Computed values

HSE06 with spin–orbit coupling run on Mg3Nb6O11 [P-3m1, #164] finished: a-axis electrical conductivity per relaxation time σ/τ of the undoped material at 600 K = 9.5e-05 ×10¹⁸ per Ω m s, a-axis electrical conductivity per relaxation time σ/τ of the undoped material at 900 K = 0.0082 ×10¹⁸ per Ω m s, σc/τ (undoped, 600 K) = 7.5e-05 ×10¹⁸ per Ω m s, σc/τ (undoped, 900 K) = 0.0059 ×10¹⁸ per Ω m s